First-principles data

Task: estimate the PBE result for GaIn$_2$O$_6$Sc (R3).
Answer: unit cell volume (hexagonal axes) 361.8 Å³, number of formula units Z 3 and volume per atom 12.06 Å³

Q: What does r2SCAN+U+rVV10 give for NdNi2SbO6 (P63/m)?
A: The unit cell volume is 693.6 Å³ and the number of formula units Z is 6.

Q: What does PBE give for PdCl2 (P4/mmm)?
A: The unit cell volume is 405.2 Å³ and the number of atoms in the cell is 12.

Q: What does LDA give for CuLi$_2$Sn (F$\bar{4}$3m)?
A: The unit cell volume (Z = 4) is 230.3 Å³.

Q: What does r2SCAN give for Fe$_{64}$Si$_{63}$Sn (Pm$\bar{3}$m)?
A: The unit cell volume (Z = 1) is 1306 Å³ and the volume per atom is 10.20 Å³.

Q: What does MACE-MPA-0 (machine-learned potential) give for Ba2ScTiO6 (Fm-3m)?
A: The unit cell volume (40 atoms) is 557.6 Å³ and the volume per atom is 13.94 Å³.

Task: estimate the LDA result for ordered W$_{0.8}$Mo$_{0.2}$C (Amm2).
Answer: unit cell volume 203.3 Å³ and number of atoms in the cell 20

Q: What does HSE06 give for AgCu$_7$ (P2/m)?
A: The unit cell volume (Z = 1) is 102.0 Å³ and the volume per atom is 12.75 Å³.

Q: What does PET-OMat-S+D3(BJ) (machine-learned potential) give for AsGa$_3$PSb (Imm2)?
A: The unit cell volume (Z = 2) is 286.0 Å³ and the volume per atom is 23.84 Å³.

Q: What does r2SCAN give for C$_4$Cr$_{16}$Si (C2/m)?
A: The unit cell volume (42 atoms) is 452.8 Å³.

Q: What does r2SCAN+U give for Cr$_2$O$_{12}$Si$_5$ (C222)?
A: The unit cell volume (Z = 2) is 539.6 Å³.

Q: What does PBE give for B3 BeTe?
A: The unit cell volume is 181.8 Å³, the number of formula units Z is 4 and the volume per atom is 22.73 Å³.

Task: estimate the r2SCAN result for Hg$_2$Te$_5$Zn$_3$ (R3m).
Answer: unit cell volume (hexagonal axes) 937.5 Å³ and number of formula units Z 3

Task: estimate the SevenNet-0+D3(BJ) (machine-learned potential) result for Ag2ReF6 (P-3m1) (remark: doubtful: it relaxed to a cell whose proportions differ from the given one's by over 8%).
Answer: unit cell volume (9 atoms) 122.2 Å³

Task: estimate the r2SCAN+rVV10 result for F$_6$GeMn (R$\bar{3}$).
Answer: unit cell volume (hexagonal axes, Z = 3) 290.4 Å³ and volume per atom 12.10 Å³

Task: estimate the r2SCAN result for BeSiSr (P6$_3$/mmc).
Answer: unit cell volume (Z = 2) 129.8 Å³